Simulation summary

| compound | space group | case | theory | remark | surface energy per unit area [J/m2] |
|---|---|---|---|---|---|
| Li3LaAs2 | P-3m1, trigonal | (01-11) slab, outermost layer a half-occupied layer of Li, subsurface Li and As | r2SCAN meta-GGA | - | 0.63 |
| LaNi2SbN | Cmcm, orthorhombic | (100) slab, 7.5 Å film | PET-OMat-S (machine-learned potential) | - | 1.05 |
| FeSnF4 | P-1, triclinic | (101) slab, outermost layer a half-occupied layer of Fe, subsurface F | r2SCAN+U | - | 0.35 |
| Sr2La2MgRuO8 | P-1, triclinic | (001) slab, outermost layer a half-occupied layer of O, subsurface 2 Sr | r2SCAN meta-GGA | - | 1.31 |
| CaSnSeS | R3m | (0001) surface | r2SCAN+rVV10 | may be polar | 1.72 |
| half-Heusler ScNiSb | F-43m, cubic | (210) slab, no spin | r2SCAN+rVV10 | - | 1.84 |
| CaFe2O4-type calcium gallate | - | (101) slab | r2SCAN meta-GGA | - | 1.37 |
| YPtAs | P6_3/mmc, hexagonal | (10-14) slab | r2SCAN meta-GGA | - | 1.10 |